Calculated properties

Ca3AlN3 (space group P4/mmm) was studied in DFT (LDA), where its N(E) within ~0.2 eV of E_F equals 0.247 states/eV per atom.

Within r2SCAN+rVV10, hexagonal MoS2 (0001) covered by Si3Ge (112) [diamond structure (110)] is found to have a work of interfacial separation of 0.26 J m⁻², a minimum distance across the interface d_min of 2.47 angstrom and an interface dipole Δ of -0.23 eV.